Computed values

| formula | symmetry | method | B_0 [GPa] |
|---|---|---|---|
| Cu2HgSiTe2Se2 | C2 | r2SCAN+rVV10 | 62 |
| NbCo4Al | F-43m | PET-OMat-S (machine-learned potential) | 205 |
| Li4Ni3Ti5O16 | P21 | r2SCAN+U | 130 |
| Pt4Pd6LiZn | I4/mmm | DFT (PBEsol) | 196 |